With PET-OMAD-S (machine-learned potential), we obtain for MoWN2 (No. 164) a volume of the unit cell of 39.54 Å³ and a number of formula units Z of 1.